Q: What does DFT-r2SCAN give for Ti2NbN3 (Immm)?
A: The daylight transmittance of a 10 nm film is 53 %, the width of the photon-energy range with hyperbolic dispersion is 0.00 eV and the interband ε_2 averaged over 800–2500 nm is 36.